DFT results

1. Rb2LiAlF6 [#225]: DFT-r2SCAN conventional cell volume 526.4 Å³, number of formula units Z 4
2. Ga4BAs5 [#160]: PBE0 unit cell volume (hexagonal axes, 30 atoms) 629.9 Å³
3. Si7Ge2Sn5 [#160]: PET-OMat-S (machine-learned potential) unit-cell volume (hexagonal axes) 1099 Å³, number of formula units Z 3
4. AgSrSF [P4/nmm]: DFT-r2SCAN unit cell volume 150.7 Å³, number of formula units Z 2
5. NiCu3Al [I4mm]: EAM (force field) (remark: doubtful: it relaxed to a cell whose proportions differ from the given one's by over 8%) volume of the unit cell (Z = 2) 129.2 Å³, volume per atom 12.92 Å³
6. Ba2Sb [#139]: rev-vdW-DF2 unit cell volume (Z = 4) 528.6 Å³
7. TiAl2 [#164]: DFT (LDA) unit cell volume 47.19 Å³, number of atoms in the cell 3
8. SnZn4S3Se2 [#44]: DFT (LDA) unit cell volume (20 atoms) 441.4 Å³
9. LaNiP [#194]: DFT-r2SCAN volume of the conventional unit cell (6 atoms) 114.8 Å³
10. AsPTe3 [C2/m]: optB88-vdW volume of the conventional unit cell 590.7 Å³, number of formula units Z 4
11. Ti3Nb2N5 [#166]: PET-OMat-S (machine-learned potential) cell volume (hexagonal axes) 305.1 Å³, number of formula units Z 3, volume per atom 10.17 Å³
12. Ti3OsB4 [Amm2]: DFT-r2SCAN unit cell volume 161.8 Å³, number of formula units Z 2, volume per atom 10.11 Å³
13. BaSrYTaO6 [#7]: DFT-r2SCAN volume of the conventional unit cell 292.2 Å³, number of formula units Z 2, volume per atom 14.61 Å³
14. MnFePtNi5 [#38]: HSEsol cell volume V 186.6 Å³, number of formula units Z 2
15. Ca4SiTe2 [#122]: r²SCAN+rVV10 unit cell volume (Z = 4) 805.3 Å³
16. RbPbBiF6 [Imm2]: DFT-r2SCAN cell volume V (18 atoms) 314.6 Å³